Calculated properties

We ran PBE+U on FeTlRb2F6 [Fm-3m] and found that its unit cell volume (Z = 4) is 786.8 Å³. We ran r²SCAN on Al4PdY5 [P4/mmm] and found that its cell volume is 230.2 Å³ and its number of atoms in the cell is 10. When NdCo2As2 [I4/mmm] is calculated with r²SCAN, the volume of the unit cell is 164.7 Å³ and the number of atoms in the cell is 10. We ran revPBE on Ag [Im-3m] and found that its cell volume is 36.77 Å³ and its number of atoms in the cell is 2. We ran r2SCAN+rVV10 on C12H14MnN4O14 [P-1] and found that its volume of the unit cell is 413.5 Å³ and its number of atoms in the cell is 45. We ran LDA on Bi2SnTe4 [R-3m] and found that its unit cell volume (hexagonal axes, 21 atoms) is 683.0 Å³. We ran r2SCAN+U on CoNiO2 [P4/mmm] and found that its cell volume V is 37.68 Å³, its number of atoms in the cell is 4 and its volume per atom is 9.420 Å³. We ran r2SCAN+rVV10 on Sn4Ac8O3 [P4mm] and found that its cell volume is 469.9 Å³ and its number of formula units Z is 1. We ran r²SCAN on TaNb5Si2 [P-4m2] and found that its unit cell volume (8 atoms) is 132.6 Å³. When Ge6O [P-31m] is calculated with r2SCAN-L, the volume of the conventional unit cell (7 atoms) is 124.9 Å³. When Ir3HfSc2 [P2/m] is calculated with r²SCAN, the cell volume (Z = 1) is 101.4 Å³. We ran PET-OMat-S (machine-learned potential) on CdAg4Sc5 [P4/mmm] and found that its unit cell volume is 207.0 Å³ and its number of atoms in the cell is 10. When Tl3Sm4Si2 [Cmmm] is calculated with r²SCAN, the volume of the unit cell (Z = 2) is 464.4 Å³. We ran BEEF-vdW on TiTe4 [P4/mcc] and found that its unit cell volume (Z = 2) is 304.7 Å³. When CdGeBi2 [I-42d] is calculated with PBEsol, the unit cell volume is 547.2 Å³ and the number of atoms in the cell is 16. We ran r2SCAN+rVV10 on NiRh5 [Cmmm] and found that its conventional cell volume is 157.5 Å³ and its number of atoms in the cell is 12.